First-principles data

| Compound | Space group | Method | Result |
|---|---|---|---|
| SrLu2O4 | Pnma | r²SCAN | unit-cell volume (28 atoms) 389.5 Å³; volume per atom 13.91 Å³ |
| TiO2-II | Pbcn | PET-MAD-S 1.6 (machine-learned potential) | cell volume (Z = 4) 122.7 Å³ |
| Cs₂NaInF₆ | Fm-3m | HSE | cell volume V (40 atoms) 723.4 Å³; volume per atom 18.08 Å³ |
| TiWO5 | Pmm2 | SevenNet-0 (machine-learned potential) | cell volume V 190.2 Å³; number of formula units Z 2 |
| KAg2SbS4 | I-42m | GGA-PBEsol | volume of the conventional unit cell (16 atoms) 395.5 Å³ |
| pyrite-type nickel disulfide | Pa-3 | PET-OMat-S (machine-learned potential) | conventional cell volume 177.1 Å³; number of atoms in the cell 12 |
| Sr3MgTa2O9 | P21/c | r²SCAN | unit-cell volume (Z = 4) 766.8 Å³; volume per atom 12.78 Å³ |
| YNi2Ge | P63/mmc | GGA-PBEsol | unit cell volume (8 atoms) 126.4 Å³ |